First-principles data

Cu2InBr8 (C2/m) was studied in r2SCAN+rVV10, where its energy above the convex hull equals 119 meV per atom, its energy of cohesion equals 2.55 eV per atom, its total density of states (TDOS) at EF equals 0.62 per eV per atom, its band value of the electronic specific heat coefficient equals 16.1 mJ/(mol K²) and its crystallographic density Dx equals 4.36 g/cm³.
Within PBEsol+DMFT, Y3VCo8 (#160) is found to have an electronic specific heat coefficient Cel/T of 68.95 mJ/(mol K²).